Simulation summary

Au1 Cu4 Pd1 in P2_1/m by r²SCAN → imaginary part of the interband dielectric function at 3 eV 7.8, imaginary part of the interband dielectric function at 5 eV 5.2
N1 Zn1 Zr2 in R-3m by r²SCAN → imaginary part of the interband dielectric function at 0.5 eV 6.9, imaginary part of the interband dielectric function at 0.75 eV 18, imaginary part of the interband dielectric function at 1 eV 30, imaginary part of the interband dielectric function at 1.25 eV 35, imaginary part of the interband dielectric function at 1.5 eV 27, imaginary part of the interband dielectric function at 2 eV 24
Ga1 Ni1 V2 in P4/mmm by r²SCAN → imaginary part of the interband dielectric function at 0.5 eV 56, imaginary part of the interband dielectric function at 0.75 eV 31, imaginary part of the interband dielectric function at 1 eV 26, imaginary part of the interband dielectric function at 1.25 eV 24, imaginary part of the interband dielectric function at 1.5 eV 24, imaginary part of the interband dielectric function at 2 eV 24
Ca1 In6 La5 in Cmmm by r²SCAN → imaginary part of the interband dielectric function at 3 eV 9.1, imaginary part of the interband dielectric function at 5 eV 4.8
Ce1 Sn1 Tl2 in P4/mmm by r²SCAN → imaginary part of the interband dielectric function at 0.5 eV 97, imaginary part of the interband dielectric function at 0.75 eV 67, imaginary part of the interband dielectric function at 1 eV 45, imaginary part of the interband dielectric function at 1.25 eV 35, imaginary part of the interband dielectric function at 1.5 eV 29, imaginary part of the interband dielectric function at 2 eV 19
Au3Bi in Pmmn by r²SCAN → imaginary part of the interband dielectric function at 3 eV 14, imaginary part of the interband dielectric function at 5 eV 5.5
LaNi3Ga2 in P6/mmm by r²SCAN → imaginary part of the interband dielectric function at 0.5 eV 43, imaginary part of the interband dielectric function at 0.75 eV 30, imaginary part of the interband dielectric function at 1 eV 37, imaginary part of the interband dielectric function at 1.25 eV 23, imaginary part of the interband dielectric function at 1.5 eV 20, imaginary part of the interband dielectric function at 2 eV 12
Au7 Ga3 in P6_3mc by r²SCAN → imaginary part of the interband dielectric function at 3 eV 9.5, imaginary part of the interband dielectric function at 5 eV 5.0
Ba2 Pt1 Sb2 in C2/m by r2SCAN+rVV10 → imaginary part of the interband dielectric function at 0.5 eV 13, imaginary part of the interband dielectric function at 0.75 eV 11, imaginary part of the interband dielectric function at 1 eV 9.9, imaginary part of the interband dielectric function at 1.25 eV 12, imaginary part of the interband dielectric function at 1.5 eV 14, imaginary part of the interband dielectric function at 2 eV 11
Ca3YGa4 in P4/mmm by r²SCAN → imaginary part of the interband dielectric function at 3 eV 10, imaginary part of the interband dielectric function at 5 eV 4.3
Au1 Ni4 Tb1 in F-43m by r²SCAN → imaginary part of the interband dielectric function at 3 eV 8.7, imaginary part of the interband dielectric function at 5 eV 6.2
NbFe4Ru in F-43m by r²SCAN → imaginary part of the interband dielectric function at 3 eV 18, imaginary part of the interband dielectric function at 5 eV 9.8
SrPt5Ga2 in Immm by r²SCAN → imaginary part of the interband dielectric function at 3 eV 13, imaginary part of the interband dielectric function at 5 eV 4.8
Nb1 Rh5 Zr2 in Pbam by r²SCAN → imaginary part of the interband dielectric function at 3 eV 22, imaginary part of the interband dielectric function at 5 eV 15
CrMnCo2 in P4/mmm by r²SCAN → imaginary part of the interband dielectric function at 0.5 eV 98, imaginary part of the interband dielectric function at 0.75 eV 61, imaginary part of the interband dielectric function at 1 eV 30, imaginary part of the interband dielectric function at 1.25 eV 22, imaginary part of the interband dielectric function at 1.5 eV 21, imaginary part of the interband dielectric function at 2 eV 20
Er1 Mn2 in P6_3/mmc by r²SCAN → imaginary part of the interband dielectric function at 0.5 eV 50, imaginary part of the interband dielectric function at 0.75 eV 40, imaginary part of the interband dielectric function at 1 eV 34, imaginary part of the interband dielectric function at 1.25 eV 31, imaginary part of the interband dielectric function at 1.5 eV 25, imaginary part of the interband dielectric function at 2 eV 17
Pd6 Sb1 Sn1 in P4/mmm by r²SCAN → imaginary part of the interband dielectric function at 0.5 eV 42, imaginary part of the interband dielectric function at 0.75 eV 21, imaginary part of the interband dielectric function at 1 eV 26, imaginary part of the interband dielectric function at 1.25 eV 40, imaginary part of the interband dielectric function at 1.5 eV 48, imaginary part of the interband dielectric function at 2 eV 33
Al2 Cu2 Nb1 Ta1 in Amm2 by r²SCAN → imaginary part of the interband dielectric function at 0.5 eV 66, imaginary part of the interband dielectric function at 0.75 eV 53, imaginary part of the interband dielectric function at 1 eV 51, imaginary part of the interband dielectric function at 1.25 eV 49, imaginary part of the interband dielectric function at 1.5 eV 33, imaginary part of the interband dielectric function at 2 eV 21
Cu2 In1 Mg6 in Immm by r²SCAN → imaginary part of the interband dielectric function at 3 eV 5.2, imaginary part of the interband dielectric function at 5 eV 1.8
Al1 La4 Zn3 in R-3m by r²SCAN → imaginary part of the interband dielectric function at 3 eV 8.3, imaginary part of the interband dielectric function at 5 eV 5.6
As1 Cu1 Sc2 in P2_1/m by r²SCAN → imaginary part of the interband dielectric function at 3 eV 12, imaginary part of the interband dielectric function at 5 eV 8.5
Cu1 Ga1 Hf1 Rh1 in F-43m by r²SCAN → imaginary part of the interband dielectric function at 0.5 eV 39, imaginary part of the interband dielectric function at 0.75 eV 14, imaginary part of the interband dielectric function at 1 eV 5.1, imaginary part of the interband dielectric function at 1.25 eV 34, imaginary part of the interband dielectric function at 1.5 eV 27, imaginary part of the interband dielectric function at 2 eV 11
Ca1 Sb1 Sc1 in I4/mmm by r2SCAN+rVV10 → imaginary part of the interband dielectric function at 3 eV 11, imaginary part of the interband dielectric function at 5 eV 7.8
As2 Ce1 Pu1 in P4/mmm by r2SCAN+rVV10 → imaginary part of the interband dielectric function at 3 eV 8.2, imaginary part of the interband dielectric function at 5 eV 8.6
Ni1 Pt3 W1 in C2/c by r²SCAN → imaginary part of the interband dielectric function at 0.5 eV 84, imaginary part of the interband dielectric function at 0.75 eV 57, imaginary part of the interband dielectric function at 1 eV 43, imaginary part of the interband dielectric function at 1.25 eV 43, imaginary part of the interband dielectric function at 1.5 eV 43, imaginary part of the interband dielectric function at 2 eV 37
Ir3 Rh1 Y4 in P4/mmm by r²SCAN → imaginary part of the interband dielectric function at 3 eV 8.1, imaginary part of the interband dielectric function at 5 eV 13
Ba2 Se5 V1 in Cm by r2SCAN+rVV10 → imaginary part of the interband dielectric function at 0.5 eV 0.88, imaginary part of the interband dielectric function at 0.75 eV 4.0, imaginary part of the interband dielectric function at 1 eV 4.3, imaginary part of the interband dielectric function at 1.25 eV 5.4, imaginary part of the interband dielectric function at 1.5 eV 4.4, imaginary part of the interband dielectric function at 2 eV 5.7
MnP-type IrSi in Pnma by r²SCAN → imaginary part of the interband dielectric function at 0.5 eV 7.8, imaginary part of the interband dielectric function at 0.75 eV 5.6, imaginary part of the interband dielectric function at 1 eV 5.8, imaginary part of the interband dielectric function at 1.25 eV 6.4, imaginary part of the interband dielectric function at 1.5 eV 6.1, imaginary part of the interband dielectric function at 2 eV 7.7
P3 Sc1 Zr2 in Pnma by r²SCAN → imaginary part of the interband dielectric function at 0.5 eV 32, imaginary part of the interband dielectric function at 0.75 eV 12, imaginary part of the interband dielectric function at 1 eV 8.9, imaginary part of the interband dielectric function at 1.25 eV 7.1, imaginary part of the interband dielectric function at 1.5 eV 7.0, imaginary part of the interband dielectric function at 2 eV 7.4
Cu1 Hf1 Pd1 Ti1 in P4mm by r²SCAN → imaginary part of the interband dielectric function at 3 eV 13, imaginary part of the interband dielectric function at 5 eV 9.0
Al3 Ba1 Pt1 in I4mm by r²SCAN → imaginary part of the interband dielectric function at 0.5 eV 41, imaginary part of the interband dielectric function at 0.75 eV 41, imaginary part of the interband dielectric function at 1 eV 50, imaginary part of the interband dielectric function at 1.25 eV 34, imaginary part of the interband dielectric function at 1.5 eV 23, imaginary part of the interband dielectric function at 2 eV 14
Ag10 In2 Sr1 in Fmmm by r²SCAN → imaginary part of the interband dielectric function at 0.5 eV 118, imaginary part of the interband dielectric function at 0.75 eV 83, imaginary part of the interband dielectric function at 1 eV 52, imaginary part of the interband dielectric function at 1.25 eV 29, imaginary part of the interband dielectric function at 1.5 eV 20, imaginary part of the interband dielectric function at 2 eV 9.4